DFT results

Experiment gives CoSi2 on SiC (6H) a Schottky barrier for electrons of 1.05 eV (n-type, annealed at 700 C) and a Schottky barrier for holes of 1.9 eV (p-type, annealed at 500-900 C, C-V). According to r²SCAN with HSE06 band edges, cobalt disilicide in contact with 6H-SiC(0001) (remark: this method failed its lab check) has an n-type Schottky barrier of 1.18 eV and a p-type Schottky barrier of 1.72 eV.
At the r²SCAN+rVV10 with HSE06 band edges level, La-ended X1 oxyorthosilicate-structured lanthanum oxyorthosilicate (010) with a ruthenium(0001) overlayer shows an n-type Schottky barrier of 2.40 eV.
At the r²SCAN with HSE06 band edges level, pentamagnesium digallide in contact with 6H-SiC(000-1) (remark: this method failed its lab check) shows an n-type Schottky barrier of 0.86 eV and a p-type Schottky barrier of 2.04 eV.
According to r²SCAN with HSE06 band edges, TiZn3 in contact with 4H-SiC(0001) (remark: this method failed its lab check) has an n-type Schottky barrier of 1.17 eV and a p-type Schottky barrier of 1.96 eV.
At the r²SCAN with HSE06 band edges level, zirconium carbide in contact with gallium antimonide (110) (remark: this method failed a lab check: a barrier's change between two contacts on one III–V crystal; this method failed a lab check: a barrier's change between two nitrides or other such compounds on Si or Ge) shows an n-type Schottky barrier of 0.331 eV and a p-type Schottky barrier of 0.207 eV.
At the r²SCAN with HSE06 band edges level, V3Pt in contact with germanium(111) (remark: this method failed its lab check) shows an n-type Schottky barrier of 0.41 eV and a p-type Schottky barrier of 0.24 eV.
At the r²SCAN with HSE06 band edges level, PtGa2 in contact with SiGe(110) (remark: this method failed its lab check) shows an n-type Schottky barrier of 0.82 eV and a p-type Schottky barrier of 0.21 eV.
According to r²SCAN+rVV10 with HSE06 band edges, Sr-ended orthorhombic perovskite-structured strontium zirconate (010) with a platinum(111) overlayer has an n-type Schottky barrier of 2.64 eV.
At the r²SCAN+rVV10 with HSE06 band edges level, a cubic LaRh2(100)/α-Li2O(111) Schottky contact, lattice match 2 (remark: this method failed a lab check: a barrier's change between two metals on one substrate) shows an n-type Schottky barrier of 3.07 eV and a p-type Schottky barrier of 3.60 eV.
According to r²SCAN with HSE06 band edges, NbPt2 in contact with gallium phosphide (110) (remark: this method failed its lab check) has an n-type Schottky barrier of 1.26 eV and a p-type Schottky barrier of 0.97 eV.
At the r²SCAN with HSE06 band edges level, ScNiSi in contact with CdZnTe2(001) (remark: this method failed its lab check) shows an n-type Schottky barrier of 0.90 eV and a p-type Schottky barrier of 0.57 eV.
At the r²SCAN with HSE06 band edges level, Sc5Si3 in contact with silicon(111) shows an n-type Schottky barrier of 0.167 eV and a p-type Schottky barrier of 0.952 eV.
According to r²SCAN+rVV10 with HSE06 band edges, C2/m CuAl(11-2) on Fd-3m C(110) (remark: this method failed a lab check: a barrier's change between two metals on one substrate) has an n-type Schottky barrier of 4.23 eV and a p-type Schottky barrier of 1.08 eV.
At the r²SCAN with HSE06 band edges level, trimolybdenum silicide in contact with CdZnTe2(001) (remark: this method failed a lab check: a barrier's change between two contacts on one III–V crystal; this method failed a lab check: a barrier's change between two nitrides or other such compounds on Si or Ge) shows an n-type Schottky barrier of 0.93 eV and a p-type Schottky barrier of 0.54 eV.
At the r²SCAN with HSE06 band edges level, Ru2Si on Si(110), with segregated Sr (remark: this method failed its lab check) shows an n-type Schottky barrier of 0.53 eV and a p-type Schottky barrier of 0.59 eV.
At the r²SCAN+rVV10 with HSE06 band edges level, Au(001) on LaAlO3(11−20) (rhombohedral perovskite structure) shows an n-type Schottky barrier of 1.91 eV.
According to r²SCAN+rVV10 with HSE06 band edges, a cubic HfRu(100)/tetragonal digallium pentatelluride (101) Schottky contact, lattice match 2 (remark: this method failed a lab check: a barrier's change between two metals on one substrate) has an n-type Schottky barrier of 1.11 eV and a p-type Schottky barrier of 0.389 eV.
According to r²SCAN with HSE06 band edges, pentatantalum trisilicide in contact with silicon(100), with interfacial B (remark: this method failed its lab check) has an n-type Schottky barrier of 0.49 eV and a p-type Schottky barrier of 0.63 eV.
According to r²SCAN with HSE06 band edges, Ru2Si in contact with silicon(111), with interfacial Ag (remark: this method failed its lab check) has an n-type Schottky barrier of 0.62 eV and a p-type Schottky barrier of 0.50 eV.
At the r²SCAN with HSE06 band edges level, Ag3In in contact with germanium(111) (remark: this method failed its lab check) shows an n-type Schottky barrier of 0.73 eV and a p-type Schottky barrier of -0.07 eV.
According to r²SCAN with HSE06 band edges, TiIr3 on InP(110) (remark: this method failed its lab check) has an n-type Schottky barrier of 0.49 eV and a p-type Schottky barrier of 0.85 eV.
According to r²SCAN with HSE06 band edges, erbium monosulfide in contact with gallium nitride (10-10) (remark: this method failed its lab check; 4f levels left out) has an n-type Schottky barrier of 0.92 eV and a p-type Schottky barrier of 2.23 eV.
According to r²SCAN with HSE06 band edges, Y2In in contact with 4H-SiC(0001) (remark: this method failed its lab check) has an n-type Schottky barrier of 0.40 eV and a p-type Schottky barrier of 2.74 eV.
At the r²SCAN with HSE06 band edges level, VIr in contact with Cd2SeTe(001) (remark: this method failed its lab check) shows an n-type Schottky barrier of 0.34 eV and a p-type Schottky barrier of 0.76 eV.